Ba2B4Se13 (P21/c, no. 14)
functional: r2SCAN
unit cell volume (Z = 4): 1936 Å³
volume per atom: 25.47 Å³

indium monosulfide (P-6m2, no. 187)
functional: rVV10
unit cell volume (Z = 4): 217.9 Å³
volume per atom: 27.24 Å³